First-principles data

Task: estimate the r2SCAN+rVV10 result for Al1 Ga1 N4 Ti1 Zn1 [Pc] (partner: Ag(001)).
Answer: adhesion energy per unit area on Ag(001) calculated with r2SCAN+rVV10 1.12 J/m2 and ratio of work of adhesion to work of cohesion for the interface with Ag(001) (DFT, r2SCAN+rVV10) 0.44